First-principles data

The (010) surface of Ge7Si25 (P1) (ending in Ge2Si6 over GeSi7, from the bulk band edges) was studied in HSE06 hybrid DFT, where its conduction band minimum below the vacuum level equals 3.92 eV.

Within HSE06 hybrid DFT, the (001) surface of Zr3GeO8 (I-42m) (ending in 2 O over ZrGe, from the bulk band edges) is found to have a conduction band minimum below the vacuum level of 2.91 eV.

The (001) facet of silver platinum gallium oxide AgPtGaO4 (#74) (half a layer of Ga termination above 2 O, from the bulk band edges) was studied in HSE06 hybrid DFT, where its conduction band minimum below the vacuum level equals 3.19 eV.

Within HSE06 hybrid DFT, the rock-salt PbPo(110) surface (PbPo termination above PbPo, from the bulk band edges) is found to have a conduction band minimum below the vacuum level of 3.98 eV.

The (11-20) facet of lead cadmium tin selenide Pb2CdSnSe4 (#160) (film thickness 6.3 Å) was studied in HSE06 hybrid DFT, where its conduction band minimum below the vacuum level equals 4.23 eV.

Within r2SCAN+rVV10, the Ga2Cu2Te3Se(001) surface (#5) (Cu termination above Te, from the bulk band edges) is found to have a conduction band minimum below the vacuum level of 4.08 eV.

The (100) facet of LiCaBi intermetallic (#62) (film thickness 11.5 Å) was studied in DFT (PBEsol) (remark: doubtful: the cell's symmetry or starting geometry may have kept it from a lower structure), where its conduction band minimum below the vacuum level equals 2.96 eV.

The (010) facet of lithium cadmium indium selenide LiCdInSe3 (#8) (film thickness 10.5 Å) was studied in HSE06 hybrid DFT, where its conduction band minimum below the vacuum level equals 3.89 eV.